DFT results

crystal & symmetry & theory & result \\
\hline
La$_{2}$MgIn$_{5}$ & I4/mmm & DFT-r2SCAN & energy above hull 24 meV/atom; cohesive energy 3.24 eV/atom; states at Fermi level 0.48 per eV per atom; unenhanced Sommerfeld coefficient 9.04 mJ/(mol K²); density 6.77 g/cm³ \\
Pu$_{2}$Rh$_{3}$P & R$\bar{3}$m & DFT-r2SCAN & energy above hull 20 meV/atom; cohesive energy 5.27 eV/atom; states at Fermi level 0.68 per eV per atom; unenhanced Sommerfeld coefficient 9.54 mJ/(mol K²); density 13.55 g/cm³; formation energy with spin-orbit coupling -0.919 eV/atom \\
Ag$_{5}$Al$_{3}$ & Fmm2 & DFT-r2SCAN & energy above hull 34 meV/atom; cohesive energy 3.16 eV/atom; states at Fermi level 0.32 per eV per atom; unenhanced Sommerfeld coefficient 6.08 mJ/(mol K²); density 7.78 g/cm³ \\
ordered RhGe$_{0.25}$Si$_{0.75}$ & Pm & DFT-r2SCAN & energy above hull 10 meV/atom; cohesive energy 5.72 eV/atom; states at Fermi level 0.32 per eV per atom; unenhanced Sommerfeld coefficient 1.50 mJ/(mol K²); density 8.43 g/cm³ \\
YMgNi$_{2}$ & Amm2 & DFT-r2SCAN & energy above hull 76 meV/atom; cohesive energy 4.02 eV/atom; states at Fermi level 0.57 per eV per atom; unenhanced Sommerfeld coefficient 5.40 mJ/(mol K²); density 5.38 g/cm³ \\
Y5Au2Te2 & Cmce & r²SCAN+rVV10 & energy above hull 0.0 meV/atom; cohesive energy 4.97 eV/atom; states at Fermi level 0.66 per eV per atom; unenhanced Sommerfeld coefficient 14.04 mJ/(mol K²); density 7.52 g/cm³; formation energy with spin-orbit coupling -1.183 eV/atom \\
Ba$_{2}$YSb$_{2}$ & Ibam & r²SCAN+rVV10 & energy above hull 113 meV/atom; cohesive energy 4.03 eV/atom; states at Fermi level 0.40 per eV per atom; unenhanced Sommerfeld coefficient 4.75 mJ/(mol K²); density 4.94 g/cm³; formation energy with spin-orbit coupling -1.156 eV/atom \\
Ni12GaSn3 & P4/mmm & DFT-r2SCAN & energy above hull 8 meV/atom; cohesive energy 4.44 eV/atom; states at Fermi level 0.51 per eV per atom; unenhanced Sommerfeld coefficient 19.4 mJ/(mol K²); density 9.63 g/cm³; formation energy with spin-orbit coupling -0.162 eV/atom \\